## CoNi7 [Fm-3m, No. 225], (001) plane strained biaxially by -1.5%
PBEsol+DMFT results
electronic heat capacity coefficient: 168.48 mJ/(mol K²)

## Y6SnGe2Se3 [C2/m, No. 12]
r²SCAN+rVV10 results
E_hull: 46 meV atom⁻¹
E_coh: 5.39 eV/atom
electronic density of states at the Fermi level N(EF): 0.17 per eV per atom
bare Sommerfeld coefficient: 4.7 mJ/(mol K²)
density: 5.60 g/cm³
spin-orbit-corrected formation energy per atom: -1.579 eV/atom

## amorphous Co50Fe25Si25
DFT (r2SCAN) results
remark: a learned potential made the glass; some cells are partly ordered
vibrational entropy at 300 K: 3.24 k_B per atom
zero-point energy (ZPE): 42.4 meV atom⁻¹

## Zn3GeP2Se2 [P-4m2, No. 115]
r²SCAN+rVV10, quasi-harmonic to first order, at constant pressure, with the electrons' part, if any results
heat capacity at constant pressure at 300 K (r2SCAN): 183.2 J/(mol K)

## Ba3Ag4In2 [C2/m, No. 12]
DFT (r2SCAN) results
E_hull: 69 meV atom⁻¹
E_coh: 2.83 eV/atom
electronic density of states at the Fermi level N(EF): 0.65 per eV per atom
bare Sommerfeld coefficient: 13.77 mJ/(mol K²)
density: 6.43 g/cm³

## LuCu2O4 [I4_1/a, No. 88]
PBEsol+DMFT results
electronic heat capacity coefficient: 21.511 mJ/(mol K²)

## Rb2Ir3NbO12 [C2]
DFT (r2SCAN) results
E_hull: 22 meV atom⁻¹
E_coh: 4.93 eV/atom
electronic density of states at the Fermi level N(EF): 0.23 per eV per atom
bare Sommerfeld coefficient: 9.9 mJ/(mol K²)
density: 6.45 g/cm³
spin-orbit-corrected formation energy per atom: -1.422 eV/atom

## Fr2VCl6 [I4/mmm, No. 139]
r²SCAN+U+rVV10 results
molar heat capacity at constant volume at 50 K: 93.6 J/(mol K)
molar heat capacity at constant volume at 100 K: 153.9 J/(mol K)
molar heat capacity at constant volume at 200 K: 198.9 J/(mol K)
molar heat capacity at constant volume at 298 K: 211.5 J/(mol K)
molar heat capacity at constant volume at 600 K: 221.4 J/(mol K)
molar heat capacity at constant volume at 1000 K: 223.2 J/(mol K)

## SrLaIr [P2_1/m, No. 11]
DFT (r2SCAN) results
E_hull: 23 meV atom⁻¹
E_coh: 4.79 eV/atom
electronic density of states at the Fermi level N(EF): 0.43 per eV per atom
bare Sommerfeld coefficient: 3.00 mJ/(mol K²)
density: 7.21 g/cm³
spin-orbit-corrected formation energy per atom: -0.480 eV/atom

## ScTiAl4 [F-43m, No. 216], using the ScHfAl4 cell parameters
PBEsol+DMFT results
electronic heat capacity coefficient: 7.314 mJ/(mol K²)

## Li2Sr2Ca2Ge2Te4Se3 [R-3m, No. 166]
a learned potential, harmonic, on a structure that the potential relaxed and DFT didn't results
ω_upper/ω_lower of the lowest phonon gap (MLIP, 1 if none): 1.12
zero-point vibrational energy (ZPVE) from a machine-learning interatomic potential: 25.7 meV atom⁻¹
S_vib (298 K, MLIP): 596 J/(mol K)

## MoV4 [I4/m]
PBEsol+DMFT results
electronic heat capacity coefficient: 20.890 mJ/(mol K²)

## Y2MnFe [R3m, No. 160]
r²SCAN+rVV10 results
E_hull: 219 meV atom⁻¹
E_coh: 4.09 eV/atom
electronic density of states at the Fermi level N(EF): 0.76 per eV per atom
bare Sommerfeld coefficient: 7.20 mJ/(mol K²)
density: 5.05 g/cm³

## Tl2Pb7 [P-31m, No. 162]
DFT (r2SCAN) results
E_hull: 5 meV atom⁻¹
E_coh: 2.66 eV/atom
electronic density of states at the Fermi level N(EF): 0.45 per eV per atom
bare Sommerfeld coefficient: 9.54 mJ/(mol K²)
density: 11.08 g/cm³
spin-orbit-corrected formation energy per atom: -0.007 eV/atom

## Ta6W5Mn [Immm, No. 71]
DFT (r2SCAN) results
E_hull: 39 meV atom⁻¹
E_coh: 7.64 eV/atom
electronic density of states at the Fermi level N(EF): 0.67 per eV per atom
bare Sommerfeld coefficient: 18.8 mJ/(mol K²)
density: 17.16 g/cm³
spin-orbit-corrected formation energy per atom: -0.071 eV/atom

## Zr8C5N3 [R-3m, No. 166]
DFT (r2SCAN) results
50 K vibrational entropy: 8 J/(mol K)
100 K vibrational entropy: 54 J/(mol K)
200 K vibrational entropy: 174 J/(mol K)
298 K vibrational entropy: 283 J/(mol K)
600 K vibrational entropy: 525 J/(mol K)
1000 K vibrational entropy: 720 J/(mol K)

## TaV3Te8 [R-3m, No. 166], ultrathin sheet, 2-layer-thick film
PBEsol+DMFT results
electronic heat capacity coefficient: 128.5 mJ/(mol K²)

## B19 VPt
PBEsol+DMFT results
electronic heat capacity coefficient: 6.556 mJ/(mol K²)

## Ru2P [P-62m, No. 189]
DFT (r2SCAN) results
E_hull: 65 meV atom⁻¹
E_coh: 5.73 eV/atom
electronic density of states at the Fermi level N(EF): 0.75 per eV per atom
bare Sommerfeld coefficient: 5.28 mJ/(mol K²)
density: 9.80 g/cm³
lab value: Ru2P (Pnma): density 9.855 g/cm³ (x-ray)

## KPtIO6 [P312, No. 149]
DFT (r2SCAN) results
50 K vibrational entropy: 17.1 J/(mol K)
100 K vibrational entropy: 49.5 J/(mol K)
200 K vibrational entropy: 117.0 J/(mol K)
298 K vibrational entropy: 175.5 J/(mol K)
600 K vibrational entropy: 307.8 J/(mol K)
1000 K vibrational entropy: 415.8 J/(mol K)

## Pt3Zn10 [Cm, No. 8]
DFT (r2SCAN) results
E_hull: 8 meV atom⁻¹
E_coh: 2.85 eV/atom
electronic density of states at the Fermi level N(EF): 0.23 per eV per atom
bare Sommerfeld coefficient: 7.2 mJ/(mol K²)
density: 11.05 g/cm³
spin-orbit-corrected formation energy per atom: -0.393 eV/atom

## HgY [Pm-3m, No. 221]
DFT-LDA results
mean linear thermal expansivity at 300 K: 12.53 ×10⁻⁶ K⁻¹
Grüneisen constant γ at 300 K: 1.735
Cp at 300 K: 51.42 J/(mol K)
standard entropy at 298.15 K: 100.76 J/(mol K)

## La2Pd5Si [I4mm]
DFT (r2SCAN) results
E_hull: 78 meV atom⁻¹
E_coh: 4.96 eV/atom
electronic density of states at the Fermi level N(EF): 0.11 per eV per atom
bare Sommerfeld coefficient: 2.08 mJ/(mol K²)
density: 8.38 g/cm³

## LuSi2NbO8 [I-4m2, No. 119]
DFT (PBEsol) results
lowest optical-branch frequency at the BZ center (negative for an imaginary mode): 117.0 cm⁻¹
ε∞ (isotropic average): 4.543
mean linear thermal expansivity at 300 K: 2.850 ×10⁻⁶ K⁻¹
Grüneisen constant γ at 300 K: 0.698
Cp at 300 K: 203.5 J/(mol K)
standard entropy at 298.15 K: 181.9 J/(mol K)